Computed values

When C₇GeSi₄ (P6̄) is calculated with GFN1-xTB (tight binding) (remark: doubtful: it relaxed to a cell whose proportions differ from the given one's by over 8%), the volume of the unit cell (12 atoms) is 180.7 Å³.